| Compound | Symmetry | System | Theory | Frequency of the lowest Γ-point optical mode (negative values denote imaginary frequencies) [cm^-1] |
|---|---|---|---|---|
| ZnTiF6 | Fm-3m | - | SevenNet-0 (machine-learned potential) | -34.79 |
| LaFClI | R3m | -1.5% biaxial strain in the (0001) plane | rVV10 | 77.90 |